Simulation summary

Compound, Space group, Case, Functional, Result
Rb2HgO2, I4/mmm, at 300 K, r²SCAN, lattice thermal conductivity 2.2 W/(m K); lattice thermal conductivity κ_l in the absence of isotopic disorder 2.2 W/(m K); lattice thermal conductivity at a crystallite size of 100 nm 1.7 W/(m K); thermal diffusivity of the lattice 1.4 mm²/s; constant-volume volumetric heat capacity ρc_v 1.54 MJ/(m³ K); heat-capacity-weighted relative anharmonic linewidth (% of phonon frequency) 5.9
Ti4GaC3 MAX phase, -, -, r²SCAN, optical absorption per unit volume of a small spherical particle in water between 400 and 700 nm 13 μm²/μm³; optical absorption per unit volume of a small spherical particle in water between 700 and 1350 nm 4.3 μm²/μm³
Cu7Ag, C2/m, -, r²SCAN, R at λ = 450 nm 58 %; R at λ = 550 nm 67 %; R at λ = 633 nm 73 %; R at λ = 650 nm 75 %
Sr3Al2Sb4, C2/c, -, r²SCAN+rVV10, bulk modulus 40 GPa
La2Si3, "Imm2, no. 44", (013) surface plane, r²SCAN, r2SCAN molecular adsorption energy of N2 -1.04 eV
HfTi2Ni4As4, "Pm, no. 6", -, r²SCAN, second-order elastic constant C11 219 GPa; second-order elastic constant C12 105 GPa; second-order elastic constant C13 104 GPa; second-order elastic constant C22 237 GPa; second-order elastic constant C23 116 GPa; second-order elastic constant C33 272 GPa
BaAu3Al, "Immm, no. 71", -, r²SCAN, real part of the dielectric function at 633 nm -6.2; ε_2 at 633 nm 12
W3Zn, Pm-3n, on the lattice of Nb3Zn, HSE, calculated band-gap energy 0.00 eV
BaIn2Se4, "Fddd, no. 70", "Sn_In, Wyck. 32h, x/a = 0.12, y/b = 0.26, z/c = 0.75", r²SCAN+rVV10 with HSE06 band edges, donor level (0/+1) above E_v 1.86 eV; donor level (0/+1) below E_c 0.81 eV; acceptor level (-1/0) above E_v 2.07 eV; acceptor level (-1/0) below E_c 0.60 eV
CuCo3Pd2Se8, R3m, -, r²SCAN, formation energy -0.35 eV/atom
Ti4NiAg, "P4/mmm, no. 123", -, r²SCAN, second-order elastic constant C11 222 GPa; second-order elastic constant C12 67.0 GPa; second-order elastic constant C13 111 GPa; second-order elastic constant C33 158 GPa; second-order elastic constant C44 78.5 GPa; second-order elastic constant C66 43.2 GPa
Y2AgSe, "R-3m, no. 166", -, r²SCAN+rVV10, average atomic basin volume of yttrium from Bader analysis 16.7 Å^3; average atomic basin volume of silver from Bader analysis 35.3 Å^3; average atomic basin volume of selenium from Bader analysis 31.2 Å^3